Within r2SCAN+U+rVV10, trigonal Ge₂I₆Mn [#162] is found to have a conventional cell volume of 315.4 Å³ and a number of atoms in the cell of 9.

tetragonal AgPt₂V [#123] was studied in r2SCAN+rVV10, where its conventional cell volume equals 59.60 Å³ and its number of atoms in the cell equals 4.

Within PET-OMat-S (machine-learned potential), cubic O₃SrZr is found to have a conventional cell volume (Z = 1) of 72.69 Å³ and a volume per atom of 14.54 Å³.

tetragonal Fe₂O₃Pr₂Se₂ [#139] was studied in GGA-PBEsol, where its conventional cell volume equals 277.7 Å³ and its number of formula units Z equals 2.

tetragonal Ag₂Pd₅Zr [#139] was studied in r²SCAN, where its conventional cell volume equals 256.9 Å³, its number of atoms in the cell equals 16 and its volume per atom equals 16.06 Å³.

tetragonal BaSb₂W [#139] was studied in MACE-MPA-0 (machine-learned potential), where its conventional cell volume (16 atoms) equals 459.5 Å³.

NaRh6As4 [P-6m2] was studied in r²SCAN, where its conventional cell volume (Z = 1) equals 168.1 Å³.

hexagonal AlN₂Ta [#174] was studied in MACE-MPA-0 (machine-learned potential), where its conventional cell volume equals 128.6 Å³, its number of formula units Z equals 3 and its volume per atom equals 10.71 Å³.

hexagonal AlCuNiZr [#187] was studied in r²SCAN, where its conventional cell volume equals 119.0 Å³ and its number of atoms in the cell equals 8.

Within GGA-PBEsol, orthorhombic MoSi₄W [#65] is found to have a conventional cell volume of 160.0 Å³ and a number of atoms in the cell of 12.

Within r²SCAN, tetragonal Bi₂MgPd₂Zr [#122] is found to have a conventional cell volume (24 atoms) of 543.1 Å³.

Within r²SCAN, hexagonal AlIrZr [#189] is found to have a conventional cell volume of 156.2 Å³ and a number of atoms in the cell of 9.

Within r²SCAN, tetragonal LiO₃ [#109] is found to have a conventional cell volume (Z = 4) of 318.7 Å³ and a volume per atom of 19.92 Å³.

La2Pt3PdSn2 [P3m1] was studied in MACE-MPA-0 (machine-learned potential), where its conventional cell volume equals 183.3 Å³ and its number of formula units Z equals 1.

orthorhombic FNa₂Se₂Y [#65] was studied in r²SCAN, where its conventional cell volume (12 atoms) equals 288.3 Å³.

Within r²SCAN, rhombohedral Al₃LaS₆ [#146] is found to have a conventional cell volume (hexagonal axes) of 672.9 Å³, a number of formula units Z of 3 and a volume per atom of 22.43 Å³.

Within DFT-LDA, Na2SnBr4 [Cmmm] is found to have a conventional cell volume of 391.7 Å³, a number of atoms in the cell of 14 and a volume per atom of 27.98 Å³.

Within GGA-PBEsol, BeCd2O3 [Imm2] is found to have a conventional cell volume of 146.7 Å³, a number of formula units Z of 2 and a volume per atom of 12.22 Å³.

Within r²SCAN, monoclinic Li₅O₅Ta [#12] is found to have a conventional cell volume (22 atoms) of 212.7 Å³ and a volume per atom of 9.670 Å³.

orthorhombic Ge₂Rh₂Ti [#69] was studied in PET-OMAD-S (machine-learned potential), where its conventional cell volume equals 312.5 Å³ and its number of formula units Z equals 4.

Within MACE-MPA-0 (machine-learned potential), PtAg5 [P-62m] is found to have a conventional cell volume of 104.8 Å³ and a number of atoms in the cell of 6.

γ-GaSe [R3m] was studied in PBE+D3(BJ), where its conventional cell volume (hexagonal axes, 12 atoms) equals 294.4 Å³ and its volume per atom equals 24.54 Å³.

Within DFT-LDA, cubic AlCoSi [#216] is found to have a conventional cell volume (Z = 4) of 158.6 Å³ and a volume per atom of 13.22 Å³.

Within r2SCAN0, MgB2O4 [C2] is found to have a conventional cell volume (Z = 22) of 1183 Å³.